| Crystal | Space group | Case | Theory | Remark | Result |
|---|---|---|---|---|---|
| Cs$_2$Li$_4$Br$_5$Cl | I$\bar{4}$2m, #121 | pressure: 0.5 GPa | PET-OMat-S+D3(BJ) (machine-learned potential) | - | atomic volume 28 Å³ per atom |
| Ba$_3$SiO | Imma, #74 | (121) slab, terminated by 2 Ba over Ba, from the bulk band edges | r2SCAN+rVV10 | The ionisation energy lies outside the usual range, so it may be wrong | surface ionization potential 1.6 eV |
| HgZnSe2 | I-42d | Al on Zn's site | r2SCAN+rVV10 with HSE06 band edges | further charges may be stable | ε(+1/0) − E$_v$ 1.00 eV; E$_c$ − ε(+1/0) 0.00 eV |
| Ca$_2$BiCrO$_6$ | P2$_1$/m, #11 | T/K = 600 | r2SCAN+U | - | κ$_L$ ∥ a (within one 100 nm grain) 1.6 W/(m K); phonon thermal conductivity in the b direction inside one 100 nm grain 2.0 W/(m K); lattice thermal conductivity along the c axis within a single 100 nm grain 1.8 W/(m K) |
| Sr4Sc2C | I41/amd | at 3 GPa | r²SCAN | - | lattice parameter a 5.406 Å; unit-cell parameter c 31.32 Å; crystal density 3.284 g/cc; average nearest-neighbor distance ⟨d$_{NN}$⟩ 2.777 Å; minimum first-shell distance around C 2.540 Å; distance from C to its farthest first-shell neighbor 2.710 Å |
| GeBiTe$_2$Se | C2, #5 | -1% equibiaxial strain in (001) | r2SCAN+D3(BJ) | - | lattice parameter a 7.138 Å; lattice parameter b 12.26 Å; unit-cell parameter c 7.303 Å; crystal density 6.400 g/cc; average nearest-neighbor distance ⟨d$_{NN}$⟩ 2.577 Å; minimum first-shell distance around Ge 2.374 Å |
| MnFeCo$_2$ | P4/mmm, #123 | - | r²SCAN | - | magnetic polarization J 2.30 T; spin polarisation at the Fermi level 46 % |
| Cu$_2$(PO$_4$)F | C2/c, #15 | - | r²SCAN | - | magnetic moment 0.0 μB/atom |
| Mg6Ag2Zn | P-3m1 | - | r²SCAN | - | hyperbolic bandwidth 0.00 eV; mean ε2 over 800–2500 nm (interband only, no Drude term) 46 |
| green phase Y211 | - | - | r²SCAN | - | B$_0$ 132 GPa |
| AlB6P7 | R3 | - | TASK | - | CBM effective mass 0.32 mₑ |
| FeSi-type osmium monosilicide | P2$_1$3, #198 | - | r2SCAN with spin–orbit coupling | - | valence-band spin splitting Δ$_v$ 370 meV; conduction-band spin splitting Δ$_c$ 210 meV; spin-splitting coefficient α$_{CB}$ 1.1 eV Å |
| Sr2Au3Ag4 | Fmmm | - | optB88-vdW | - | DOS within ~0.2 eV of E$_F$ 0.339 states/eV per atom |
| barium diselenide | C2/c, #15 | - | r2SCAN+rVV10 and r2SCAN | - | frequency of the most intense Raman mode 235 cm-1; area fraction of the most intense Raman line in per cent 66; absolute Raman scattering efficiency of the strongest line 110000 ×10⁻⁹ per cm per sr; combined scattering efficiency of all Raman-active modes 170000 ×10⁻⁹ per cm per sr; ⟨ε$_∞$⟩ 6.60 |
| ScMnPt2 | P4/mmm | -2.4% biaxial strain in the (001) plane | GGA-PBEsol | doubtful | MCA energy (positive for easy-axis anisotropy) 0.565 meV/atom; magneto-crystalline anisotropy energy (MAE) per volume (positive values favour an easy axis) 6.045 MJ/m³; E(ε) − E(0) 15.10 meV/atom |
| Ba$_2$SrIn$_2$O$_6$ | I4/mmm, #139 | (101) slab, terminated by InO over O, from the bulk band edges | HSE | - | CBM depth below vacuum 2.7 eV |